[r²SCAN] GaMgScZn (F-43m, #216): C11 = 112 GPa, C12 = 52.3 GPa, C44 = 63.0 GPa
[r2SCAN+rVV10] La6SSb5 (C2/m, #12): C46 = 19.7 GPa
[r2SCAN+U] Tl2Ni(SO4)2·6H2O (P21/c, #14): C44 = 9.1 GPa, C55 = 14.0 GPa, C66 = 5.7 GPa, C15 = -6.3 GPa, C25 = 0.4 GPa, C35 = -1.7 GPa
[r²SCAN] Au6InZr (C2/m, #12): C11 = 199 GPa, C12 = 125 GPa, C13 = 111 GPa, C22 = 164 GPa, C23 = 129 GPa, C33 = 157 GPa